Computed values

cubic Cs2HfI6 (Fm-3m) / r2SCAN+rVV10 / cell volume (36 atoms): 1553 Å³
CoInSn (F-43m) / LDA / unit cell volume: 219.0 Å³ / number of atoms in the cell: 12
3R-WS2 (R3m) / PET-OMat-S+D3(BJ) (machine-learned potential) / unit cell volume (hexagonal axes): 158.6 Å³ / number of atoms in the cell: 9
orthorhombic SnSi2Ge3 (C222) / PET-OMat-S (machine-learned potential) / cell volume V (Z = 4): 583.6 Å³ / volume per atom: 24.32 Å³
MoF3 (R-3c) / PBE / unit cell volume (hexagonal axes, Z = 6): 383.3 Å³ / volume per atom: 15.97 Å³
monoclinic ZrTaNb9 (Cm) / LDA / cell volume: 386.1 Å³ / number of formula units Z: 2
monoclinic Si2STe3 (Cm) / rVV10 / conventional cell volume: 395.1 Å³ / number of atoms in the cell: 12
orthorhombic Nd2CoO4 (Fmmm) / rigid-ion Morse (force field) (remark: not the ground state) / volume of the unit cell (Z = 4): 380.4 Å³
hexagonal IrBC (P6_3mc) / PET-OMat-S (machine-learned potential) / unit cell volume: 82.10 Å³ / number of formula units Z: 2 / volume per atom: 13.68 Å³
cubic CaSnF6 (Fm-3m) / r²SCAN / cell volume (Z = 4): 598.4 Å³
tetragonal Sn5Te4 (P4/nmm) / r2SCAN+rVV10 / unit cell volume: 1124 Å³ / number of formula units Z: 4 / volume per atom: 31.21 Å³
orthorhombic SrCdZnF6 (Aea2) / r²SCAN / unit cell volume: 491.0 Å³ / number of formula units Z: 4
Cd5OS4 (I-4m2) / r²SCAN / volume of the unit cell (20 atoms): 463.0 Å³
tetragonal GaAl3As4 (I-42m) / PET-OMat-S (machine-learned potential) / volume of the conventional unit cell: 377.9 Å³ / number of formula units Z: 2
MgZnCd5Te7 (Cm) / PBEsol / volume of the conventional unit cell: 926.3 Å³ / number of formula units Z: 2
monoclinic RaRhCuH6 (C2/m) / r²SCAN / unit cell volume: 454.7 Å³ / number of atoms in the cell: 36